TaPbS2 (space group P-6m2)
functional: PET-OMat-S (machine-learned potential)
unit cell volume: 89.10 Å³
number of atoms in the cell: 4

AlB$_3$P$_2$Sb$_2$ (space group Cmm2, orthorhombic)
functional: LDA
unit cell volume: 261.7 Å³
number of atoms in the cell: 16

AgTi$_6$Ge (space group P$\bar{6}$m2, hexagonal)
functional: r²SCAN
unit cell volume: 131.5 Å³
number of atoms in the cell: 8

Sn$_2$Mg$_5$Sr (space group Immm, orthorhombic)
functional: r²SCAN
unit cell volume (16 atoms): 422.7 Å³

InPt$_2$Sc (space group P6$_3$/mmc, hexagonal)
functional: TM
unit cell volume (8 atoms): 147.8 Å³

AlCu (space group R$\bar{3}$m, rhombohedral)
functional: SevenNet-0 (machine-learned potential)
unit cell volume (hexagonal axes): 82.33 Å³
number of atoms in the cell: 6

Al$_6$Pt$_6$W (space group Cm, monoclinic)
functional: GGA-PBEsol
unit cell volume (26 atoms): 413.0 Å³

Sr2CaRuO6 (space group Fm-3m)
functional: SevenNet-0 (machine-learned potential)
remark: not the ground state
unit cell volume: 567.9 Å³
number of atoms in the cell: 40

rock-salt strontium monoxide (space group Fm$\bar{3}$m, cubic)
functional: revPBE+D3(BJ)
unit cell volume (Z = 4): 136.8 Å³

BaSrTe2 (space group R-3m)
functional: r2SCAN+rVV10
unit cell volume (hexagonal axes): 480.2 Å³
number of formula units Z: 3
volume per atom: 40.02 Å³

Ni₂DySi₂ (space group No. 139)
functional: GGA-PBE
unit cell volume: 150.2 Å³
number of formula units Z: 2

Al$_3$Pd$_5$ (space group Pbam, orthorhombic)
functional: PET-OMat-S (machine-learned potential)
unit cell volume (Z = 2): 234.3 Å³

WNbTa$_6$C$_4$N$_4$ (space group Fmm2, orthorhombic)
functional: PET-OMAD-S (machine-learned potential)
unit cell volume: 693.7 Å³
number of formula units Z: 4
volume per atom: 10.84 Å³

TiPtGe (space group P4/nmm)
functional: r²SCAN
unit cell volume (6 atoms): 111.0 Å³

delta-titanium(III) nitride
functional: GGA-PBE
unit cell volume (Z = 4): 76.86 Å³
volume per atom: 9.607 Å³

β-tin germanium
functional: r²SCAN
unit cell volume: 74.64 Å³
number of atoms in the cell: 4